Simulation summary

| crystal | symmetry | case | method | remark | result |
|---|---|---|---|---|---|
| Ca₂CuO₆Ru | No. 14 | calculated at 600 K | DFT-r2SCAN | - | lattice thermal conductivity along the a axis within a single 100 nm grain 2.2 W/(m K); phonon thermal conductivity in the b direction inside one 100 nm grain 2.2 W/(m K); c-axis κ_ph within one 100 nm crystallite 2.3 W/(m K) |
| Al₅Ba₄SnSr | No. 187 | - | DFT-r2SCAN | - | reflectance dip wavelength 460 nm; dip reflectance 47 % |
| CsRb2InSb2 | Ibam | - | r2SCAN+rVV10 | - | occupation n_5p per Cs atom 6.0; Cs 5p-band center vs. VBM (occupied states) -9.82 eV; occupation n_4p per Rb atom 6.0; Rb 4p-band center vs. VBM (occupied states) -12.10 eV; occupation n_5s per In atom 1.2; In 5s-band center vs. VBM (occupied states) -5.23 eV |
| BaO₈P₂Pd | No. 148 | - | DFT-r2SCAN | - | average QTAIM charge of Ba 1.71 e; average QTAIM charge of Pd 1.69 e; average QTAIM charge of P 3.85 e; average QTAIM charge of O -1.39 e |
| Mg2HfTiO6 | R3 | -0.75% uniaxial strain along [0001] | DFT-r2SCAN | - | lowest optical phonon frequency at Γ (imaginary shown as negative) 194.0 cm-1; average ε_∞ 4.341; polarization-averaged long-wavelength refractive index 2.083; birefringence n_∥ − n_⊥ relative to the optic axis -0.056 |
| amorphous 36ZrO₂·35SiO₂·23HfO₂·6TiO₂ | - | - | r2SCAN+rVV10 | a learned potential made the glass | glass-limit thermal conductivity at 300 K from Cahill's formula 0.97 W/(m K); Cahill–Pohl κ_min(T → ∞) 1.1 W/(m K); P-wave velocity V_P 5.21 km/s; transverse speed of sound 2.84 km/s |
| Bi₂Cs₂LuNa | No. 72 | - | r2SCAN+rVV10 | - | E_hull 0.0 meV atom⁻¹; E_coh 2.80 eV atom⁻¹; ρ_calc 5.84 g cm⁻³; formation energy with SOC -0.728 eV atom⁻¹ |
| CoIr₂Ni | No. 12 | - | DFT-r2SCAN | - | N(E) within ~0.2 eV of E_F 0.997 states/eV per atom; average Fermi velocity 3.952 10⁵ m/s; spin polarisation in the vicinity of the Fermi level -20.44 %; maximum local spin moment 2.096 μ_B |
| Cu₃MnS₄ | No. 215 | - | DFT-r2SCAN | - | T_N 19 K; magnetic transition temperature (MFA) 33 K; Θ_CW 2.3 K; magnon band width 21 meV; highest magnon speed 3.5 km/s |
| GeO₆PdSb | No. 15 | - | DFT-r2SCAN | - | DOS effective mass m_d* of the conduction band 1.4 m_0; effective density of states in the conduction band at 300 K 4.4e+19 cm⁻³; splitting between the lowest CB and the next like-spin CB 0.57 eV; energy offset to the CBM of the other spin channel 0.25 eV; hole effective mass m_p* 1.6 m_0; hole DOS effective mass 1.1 m_0 |
| NaS₂Sc | No. 156 | - | AM05 | - | orientationally averaged effective hole mass (harmonic average) 0.519 m_0 |
| Al0.0625Ga0.9375P/Al0.5625Ga0.4375P on GaP(001) | - | - | HSE06+SOC | - | conduction band discontinuity ΔE_c (positive if higher in Al₀.₅₆₂₅Ga₀.₄₃₇₅P) -0.305 eV; valence band discontinuity ΔE_v (positive if higher in Al₀.₀₆₂₅Ga₀.₉₃₇₅P) 0.291 eV; theoretical band gap of Al₀.₀₆₂₅Ga₀.₉₃₇₅P 2.225 eV; theoretical band gap of Al₀.₅₆₂₅Ga₀.₄₃₇₅P 2.211 eV |
| BiITe on BiOI | - | - | r2SCAN+rVV10 | - | interlayer binding energy 11.1 meV Å⁻²; interlayer separation 3.74 angstrom; interface dipole 0.0459 eV |
| amorphous Al₀.₆₁Si₀.₃₉O₁.₃₆₂N₀.₂₂₂ | - | - | DFT-r2SCAN | a learned potential made the glass | ΔE_form -2.730 eV atom⁻¹ |
| CaF₅Sb | No. 15 | - | DFT-HSE06 | - | theoretical minimum direct band gap 4.04 eV; theoretical band-gap energy (incl. SOC) 3.99 eV; theoretical smallest same-k valence-to-conduction gap with SOC 3.99 eV |
| As₂BiO₈Rb₃ | No. 164 | - | r2SCAN shifted to the HSE06 gap+SOC | - | refractive index in the long-wavelength limit 1.81; ion-clamped dielectric constant 3.27; index of refraction at 589 nm 1.85; static electronic birefringence 0.022; birefringence at a wavelength of 589 nm 0.024; Abbe value 25 |
| SSeZn₂ | No. 115 | - | DFT-r2SCAN | - | Fröhlich polaron binding energy E_p (hole) 33 meV; binding energy E_b of the Frohlich electron polaron 17 meV |
| BiIrTi | No. 216 | - | DFT-r2SCAN | - | minimum iridium–bismuth bond distance d_min 2.71 angstrom; minimum titanium–iridium bond distance d_min 2.71 angstrom |
| C₄H₈CuN₂O₄ | No. 14 | P = 4 GPa | MN15 | - | net magnetic moment μ 0.1 μB/atom |
| orthorhombic MoO₃(100) on an orthorhombic BaZnOS(010) substrate | - | - | r2SCAN+rVV10 with HSE06 band edges | - | valence band discontinuity ΔE_v (positive if higher in MoO₃) -2.71 eV; conduction band discontinuity ΔE_c (positive if higher in MoO₃) -2.89 eV |
| okayamalite (B₂Ca₂O₇Si) | - | - | DFT-r2SCAN | - | DOS effective mass m_d* of the conduction band 0.61 m_0; effective density of states in the conduction band at 300 K 1.2e+19 cm⁻³; E_CB2 − E_CB1 0.48 eV; hole effective mass m_p* 7.4 m_0; hole DOS effective mass 16 m_0; N_v at 300 K 1.6e+21 cm⁻³ |
| amorphous Al₀.₈Mg₀.₂O₁.₂₁₉N₀.₁₂₁ | - | - | r2SCAN+rVV10 | a learned potential made the glass | density d 3.02 g cm⁻³ |
| Fe₄HfMo | No. 216 | - | DFT-r2SCAN | - | DOS at E_F with SOC 0.77 per eV per atom |
| LaO₉Ta₃ | No. 62 | (010)-oriented surface, terminated by a half-occupied layer of LaO₃, with 2 O beneath, from the bulk band edges | DFT-HSE06 | - | CBM depth below vacuum 3.0 eV |
| O₉Sr₃Te₂ | No. 194 | - | r2SCAN+SOC | - | energy separation of the spin-split valence bands 0.00 meV; spin-splitting coefficient α_VB 0.00 eV Å; conduction-band spin splitting Δ_c 0.00 meV; spin-splitting parameter α of the conduction band 0.00 eV Å |
| Cu₃Mg₂Sb | No. 166 | - | DFT-HSE06 | - | lowest optical phonon frequency at Γ (imaginary shown as negative) 53.70 cm-1 |
| AlGePo | R-3m | - | DFT-HSE06 | - | V/N 31 Å³/atom |
| LaPd9Au3 | C2/m | - | DFT-r2SCAN | - | theoretical band-gap energy (incl. SOC) 0.00 eV |
| amorphous Ge13Se73Te14 | - | - | r2SCAN with HSE06's shift | a learned potential made the glass; this method failed a lab check: Tauc gap, between like materials | theoretical Tauc gap 1.203 eV |
| Sc₂SrZn₉ | No. 166 | - | DFT-r2SCAN | - | worst-axis resistivity scaling figure of merit ρ_0 × λ 18.6 ×10⁻¹⁶ Ω m² |
| Ag₂Ba₂Pt | No. 12 | - | DFT-r2SCAN | - | unscreened intraband plasma energy 2.80 eV; minimum Drude plasma frequency over polarization directions 2.45 eV; solar absorptance α_s (opaque) 53 %; VLT (10 nm film) 41 %; bandwidth of hyperbolic dispersion 0.00 eV; mean imaginary part of the interband dielectric function from 800 to 2500 nm 20 |
| KLiO₅Si₂ | No. 4 | - | DFT-r2SCAN | - | DOS effective mass m_d* of the conduction band 0.51 m_0; effective density of states in the conduction band at 300 K 9.1e+18 cm⁻³; E_CB2 − E_CB1 2.20 eV; hole effective mass m_p* 18 m_0; hole DOS effective mass 21 m_0; N_v at 300 K 2.5e+21 cm⁻³ |